First-principles data

compound & symmetry & method & bulk elastic modulus [GPa] \\
\hline
hexagonal Ga3AlSe4 & P63mc, hexagonal & r2SCAN+rVV10 & 32 \\
tetragonal TiTa4Re5 & P4/mmm, tetragonal & r2SCAN & 283 \\